r²SCAN, harmonic gives Sr2PF (space group Pmmn) a ratio of the lowest phonon gap's upper edge to its lower (1 if there is no gap) by r2SCAN of 1, a zero-point energy by r2SCAN of 30.9 meV per atom and a vibrational entropy at 298 K by r2SCAN of 134.8 J/(mol K).

When CaC2 (I4/mmm) is measured, the standard entropy is 69.96 J/(mol K) (298 K). r²SCAN, harmonic gives CaC2 (space group P2) a ratio of the lowest phonon gap's upper edge to its lower (1 if there is no gap) by r2SCAN of 1.26, a zero-point energy by r2SCAN of 92.0 meV per atom and a vibrational entropy at 298 K by r2SCAN of 57.0 J/(mol K).